First-principles data

Q: What does ab initio molecular dynamics (r²SCAN, at a learned potential's melting point) give for CaTi₃Bi₄ (space group Fmmm, No. 69)?
A: The volume of the solid at the calculated melting point from ab initio molecular dynamics is 26.02 A^3/atom.